Calculations on Al2NiSr (Cmcm, orthorhombic) with PBEsol+DMFT yield a calculated band gap Eg of 0.0 eV.

With r2SCAN, we obtain for Fe2VC (Pna21, orthorhombic) (-0.75% axial strain in the [100] direction) (remark: doubtful) a calculated band gap Eg of 0.0 eV.

Calculations on CdCuKTe2 (Pnma, orthorhombic) with HSE06 yield a calculated band gap Eg of 1.3 eV.

Calculations on SnGe2F8 (C2/m, monoclinic) with HSE06 yield a calculated band gap Eg of 4.7 eV.

With PBEsol, we obtain for Sr4As2ClBr (P2/m, monoclinic) (biaxially strained by +2% in the (100) plane) a calculated band gap Eg of 1.3 eV.

Calculations on Sn6Fe4Mg (I-42m, tetragonal) with r2SCAN yield a calculated band gap Eg of 0.0 eV.

With TASK, we obtain for NiScLiSi (F-43m, cubic) (biaxially strained by +1.2% in the (001) plane) a calculated band gap Eg of 0.9 eV.

Calculations on CuPd7 (Fm-3m, cubic) with PBEsol+DMFT yield a calculated band gap Eg of 0.0 eV.

With r2SCAN, we obtain for Bi3Pb2Ir6S2 (R-3m, rhombohedral) a calculated band gap Eg of 0.0 eV.

Calculations on PdNiPt8 (P4/m, tetragonal) (biaxially strained by +0.8% in the (001) plane) with HSEsol yield a calculated band gap Eg of 0.0 eV.

Calculations on ScGeSbSe4 (R3m, rhombohedral) (biaxially strained by +1.6% in the (0001) plane, cell otherwise fixed) with SCAN yield a calculated band gap Eg of 0.3 eV.

With LDA, we obtain for PtS2Cl6 (P-1, triclinic) (under 4 GPa pressure) a calculated band gap Eg of 1.4 eV.